Calculated properties

[DFT (PBEsol)] orthorhombic LuTi2Al2Ga2 (Imm2): unit cell volume = 239.7 Å³, number of atoms in the cell = 14
[SevenNet-0 (machine-learned potential)] kesterite Ag2ZnSnTe4: volume of the conventional unit cell = 530.8 Å³, number of atoms in the cell = 16
[DFT (PBEsol)] tetragonal YCoSi (P4/nmm): unit-cell volume = 101.1 Å³, number of atoms in the cell = 6
[DFT (PBEsol)] orthorhombic BaYAgSe3 (Cmcm): volume of the conventional unit cell = 622.3 Å³, number of atoms in the cell = 24
[DFT (PBE)] trigonal K3NaAu8 (P3m1): conventional cell volume = 278.3 Å³, number of formula units Z = 1
[r2SCAN meta-GGA] W2Mo3 (C2/m): conventional cell volume = 158.0 Å³, number of atoms in the cell = 10
[r2SCAN+rVV10] trigonal Mg11CdZn12O24 (P-3m1): unit cell volume (Z = 1) = 460.3 Å³
[r2SCAN+rVV10] monoclinic Na3Ce2ThTe6 (C2/m): unit cell volume (24 atoms) = 793.9 Å³
[r2SCAN meta-GGA] orthorhombic HfNiSi (Pnma): volume of the unit cell = 173.0 Å³, number of atoms in the cell = 12
[r2SCAN meta-GGA] tetragonal MgNi2Si2 (I4/mmm): unit cell volume = 138.4 Å³, number of atoms in the cell = 10
[DFT (PBEsol)] cubic Rb2HgF6 (Fm-3m): cell volume = 650.9 Å³, number of formula units Z = 4
[PET-OMAD-S (machine-learned potential)] cubic ZrTe (Fm-3m): unit-cell volume (Z = 4) = 194.2 Å³